Calculated properties

[r2SCAN] trigonal K2Pb2Ge2O7 (P-3, no. 147): principal component of the electric field gradient at the germanium site = 9.50 ×10²¹ V/m², EFG asymmetry (Ge) = 0.00, modulus of the germanium nuclear quadrupole coupling e²Qq/h = 45.0 MHz, max. NQR freq. (Ge) = 7.50 MHz
[r²SCAN+rVV10] triclinic AgH3F6 (P-1, no. 2): energy above the convex hull = 27 meV per atom, crystal binding energy relative to isolated atoms = 3.00 eV/atom, crystallographic density Dx = 3.52 g/cm^3
[r²SCAN+rVV10] monoclinic Sb2As (C2/m, no. 12): Fermi-level density of states g(EF) in the presence of SOC = 0.41 per eV per atom
[r2SCAN] Y2InGa3 (Fmmm): ħω_p (intraband, unscreened) = 4.45 eV, minimum unscreened ħω_p over polarizations = 3.85 eV, lowest plasmon energy ħω_pl = 13.47 eV, solar absorptance of an opaque sample = 50 %, T_vis of a 10 nm film = 26 %, hyperbolic window width = 0.00 eV
[r²SCAN+rVV10] monoclinic C12H7Cl2NO6 (Pc, no. 7): density of states effective mass for electrons = 28 m_e, effective DOS Nc (T = 300 K) = 3.7e+21 cm⁻³, splitting between the lowest and second-lowest conduction bands = 0.00 eV, hole effective mass = 2.7 m_e, mh* (DOS) = 4.0 m_e, effective density of states at the valence band edge at 300 K = 2e+20 cm⁻³
[r²SCAN+U+rVV10] orthorhombic Cs2GaTiBr6 (Immm, no. 71): magnetization M = 0.00 μB/atom
[r2SCAN] tetragonal Y2ScGaO (P4/mmm, no. 123): absorption cross section per unit volume of a small sphere in water from 400 to 700 nm = 19 μm²/μm³, absorption cross section per unit volume of a small sphere in water from 700 to 1350 nm = 4.2 μm²/μm³
[r2SCAN] cubic CrGe (P2_13, no. 198): Cr 3d partial density of states at the Fermi level per eV per Cr atom = 0.51, Ge 4s partial density of states at the Fermi level per eV per Ge atom = 0.040, Ge 4p partial density of states at the Fermi level per eV per Ge atom = 0.14